Computed values

formula & symmetry & method & result & experiment \\
\hline
In$_{16}$Sn$_{12}$Bi & Cm, monoclinic & DFT-r2SCAN & cohesive energy 2.67 eV/atom; states at Fermi level 0.42 per eV per atom; unenhanced Sommerfeld coefficient 28.7 mJ/(mol K²); density 6.92 g/cm³; formation energy with spin-orbit coupling 0.085 eV/atom & - \\
V$_{12}$Zn$_{3}$Ga & Pmmm, orthorhombic & DFT-r2SCAN & cohesive energy 4.03 eV/atom; states at Fermi level 1.00 per eV per atom; unenhanced Sommerfeld coefficient 37.6 mJ/(mol K²); density 6.65 g/cm³ & - \\
Mn$_{2}$FeIr & I4/mmm, tetragonal & DFT-r2SCAN & cohesive energy 4.79 eV/atom; states at Fermi level 0.62 per eV per atom; unenhanced Sommerfeld coefficient 5.80 mJ/(mol K²); density 11.26 g/cm³; formation energy with spin-orbit coupling -0.231 eV/atom & - \\
YMn4P2 & No. 136 & DFT-r2SCAN & cohesive energy 4.15 eV/atom; states at Fermi level 0.63 per eV per atom; unenhanced Sommerfeld coefficient 10.29 mJ/(mol K²); density 6.03 g/cm³ & - \\
Ba4GaSb & Pnma & DFT-r2SCAN & cohesive energy 2.99 eV/atom; states at Fermi level 0.10 per eV per atom; unenhanced Sommerfeld coefficient 1.44 mJ/(mol K²); density 4.83 g/cm³; formation energy with spin-orbit coupling -0.730 eV/atom & - \\
TiNbMn2 & P4/mmm & DFT-r2SCAN & cohesive energy 4.44 eV/atom; states at Fermi level 0.50 per eV per atom; unenhanced Sommerfeld coefficient 4.68 mJ/(mol K²); density 7.58 g/cm³ & - \\
TiP4 & C2/c & DFT-r2SCAN & cohesive energy 4.13 eV/atom; states at Fermi level 0.36 per eV per atom; unenhanced Sommerfeld coefficient 4.20 mJ/(mol K²); density 3.29 g/cm³ & - \\
La$_{2}$Sb$_{2}$TeS & P4mm, tetragonal & r2SCAN+rVV10 & cohesive energy 4.89 eV/atom; states at Fermi level 0.09 per eV per atom; unenhanced Sommerfeld coefficient 1.26 mJ/(mol K²); density 6.53 g/cm³ & - \\
In$_{4}$SnBi & Pmmn, orthorhombic & DFT-r2SCAN & cohesive energy 2.46 eV/atom; states at Fermi level 0.46 per eV per atom; unenhanced Sommerfeld coefficient 6.48 mJ/(mol K²); density 7.81 g/cm³; formation energy with spin-orbit coupling 0.062 eV/atom & - \\
VCo$_{2}$Al$_{3}$ & P4/mmm, tetragonal & DFT-r2SCAN & cohesive energy 4.59 eV/atom; states at Fermi level 0.32 per eV per atom; unenhanced Sommerfeld coefficient 4.50 mJ/(mol K²); density 5.51 g/cm³ & - \\
MgZnIn$_{14}$ & P4/mmm, tetragonal & DFT-r2SCAN & cohesive energy 2.29 eV/atom; states at Fermi level 0.36 per eV per atom; unenhanced Sommerfeld coefficient 13.6 mJ/(mol K²); density 7.02 g/cm³ & - \\
BaLaRh4 & F-43m & DFT-r2SCAN & cohesive energy 5.06 eV/atom; states at Fermi level 0.74 per eV per atom; unenhanced Sommerfeld coefficient 10.50 mJ/(mol K²); density 9.85 g/cm³ & - \\
Cr$_{2}$Pd$_{4}$Pt$_{3}$ & C2/m, monoclinic & DFT-r2SCAN & cohesive energy 4.69 eV/atom; states at Fermi level 1.13 per eV per atom; unenhanced Sommerfeld coefficient 23.85 mJ/(mol K²); density 13.91 g/cm³; formation energy with spin-orbit coupling -0.198 eV/atom & - \\
In5Ga2Sn2 & C2/m & DFT-r2SCAN & cohesive energy 2.63 eV/atom; states at Fermi level 0.34 per eV per atom; unenhanced Sommerfeld coefficient 7.11 mJ/(mol K²); density 6.72 g/cm³; formation energy with spin-orbit coupling 0.060 eV/atom & - \\
CoIn3 & P42/mnm & DFT-r2SCAN & cohesive energy 2.99 eV/atom; states at Fermi level 0.23 per eV per atom; unenhanced Sommerfeld coefficient 2.16 mJ/(mol K²); density 8.17 g/cm³ & - \\
V2GaAl2 & C2/c & DFT-r2SCAN & cohesive energy 4.11 eV/atom; states at Fermi level 0.43 per eV per atom; unenhanced Sommerfeld coefficient 5.05 mJ/(mol K²); density 5.10 g/cm³ & - \\
AgIn$_{17}$Ga$_{11}$ & Cm, monoclinic & DFT-r2SCAN & cohesive energy 2.53 eV/atom; states at Fermi level 0.36 per eV per atom; unenhanced Sommerfeld coefficient 24.4 mJ/(mol K²); density 6.95 g/cm³ & - \\
Ca$_{3}$La$_{5}$ & P4/mmm, tetragonal & DFT-r2SCAN & cohesive energy 3.24 eV/atom; states at Fermi level 1.01 per eV per atom; unenhanced Sommerfeld coefficient 19.12 mJ/(mol K²); density 4.19 g/cm³ & - \\
Cr$_{5}$Rh$_{6}$Pt & Immm, orthorhombic & DFT-r2SCAN & cohesive energy 4.83 eV/atom; states at Fermi level 0.80 per eV per atom; unenhanced Sommerfeld coefficient 22.7 mJ/(mol K²); density 10.83 g/cm³; formation energy with spin-orbit coupling -0.182 eV/atom & - \\
K$_{3}$Ag$_{4}$F$_{12}$ & Im$\bar{3}$, cubic & DFT-r2SCAN & cohesive energy 3.19 eV/atom; states at Fermi level 0.28 per eV per atom; unenhanced Sommerfeld coefficient 12.5 mJ/(mol K²); density 4.19 g/cm³ & - \\
In7Al & Fm-3m & DFT-r2SCAN & cohesive energy 2.48 eV/atom; states at Fermi level 0.49 per eV per atom; unenhanced Sommerfeld coefficient 9.28 mJ/(mol K²); density 6.87 g/cm³ & - \\
Cs$_{2}$Pd$_{2}$NpTe$_{4}$ & C2/m, monoclinic & r2SCAN+rVV10 & cohesive energy 3.77 eV/atom; states at Fermi level 0.55 per eV per atom; unenhanced Sommerfeld coefficient 11.52 mJ/(mol K²); density 6.76 g/cm³ & - \\
bismuth antimonide (BiSb) & R3m, rhombohedral & r2SCAN+rVV10 & cohesive energy 2.69 eV/atom; states at Fermi level 0.02 per eV per atom; unenhanced Sommerfeld coefficient 0.10 mJ/(mol K²); density 8.28 g/cm³ & BiSb (R-3m): density 8.392 g/cm³ (284.15 K, specific gravity of Bi-Sb alloy) \\
YBiSe & P4/nmm, tetragonal & r2SCAN+rVV10 & cohesive energy 4.62 eV/atom; states at Fermi level 0.09 per eV per atom; unenhanced Sommerfeld coefficient 0.63 mJ/(mol K²); density 7.82 g/cm³; formation energy with spin-orbit coupling -1.407 eV/atom & - \\